Crystal & Space group & Functional & Result \\
\hline
In1 Sc1 Se2 & P6$_{3}$/mmc & DFT (PBEsol) & conventional cell volume 192.9 Å³; number of formula units Z 2 \\
B2 ScPt & Pm$\bar{3}$m & AM05 & conventional cell volume 34.56 Å³; number of formula units Z 1 \\
Ir1 O5 W1 & Amm2 & DFT (PBE) & conventional cell volume (14 atoms) 187.7 Å³ \\
Ca1 Mg1 N2 Rh2 & P4/mmm & SevenNet-l3i5 (machine-learned potential) & conventional cell volume (6 atoms) 86.39 Å³; volume per atom 14.40 Å³ \\
Al2 As1 Cd4 N8 P1 & Pm & PET-OMat-S (machine-learned potential) & conventional cell volume 206.1 Å³; number of formula units Z 1 \\
Ag1 La1 O1 S1 & P3m1 & DFT-LDA & conventional cell volume 83.39 Å³; number of formula units Z 1 \\
wurtzite CdTe & P63mc & PET-OMat-S (machine-learned potential) & conventional cell volume 145.5 Å³; number of atoms in the cell 4; volume per atom 36.37 Å³ \\
Mg2 P2 Sn2 Te1 & R$\bar{3}$m & r²SCAN+rVV10 & conventional cell volume (hexagonal axes, Z = 3) 515.1 Å³ \\
MgLiVO4 & Cmcm & PET-OMAD-S+D3(BJ) (machine-learned potential) & conventional cell volume 291.5 Å³; number of atoms in the cell 28; volume per atom 10.41 Å³ \\
Cr2 Ga1 & I4/mmm & PET-OMat-S (machine-learned potential) & conventional cell volume (6 atoms) 75.64 Å³ \\
Ag4 In3 La2 Zn1 & Amm2 & HSE12 & conventional cell volume 480.1 Å³; number of formula units Z 2; volume per atom 24.00 Å³ \\
As4 In1 Pr5 & Cmcm & r²SCAN+rVV10 & conventional cell volume (40 atoms) 1147 Å³; volume per atom 28.67 Å³ \\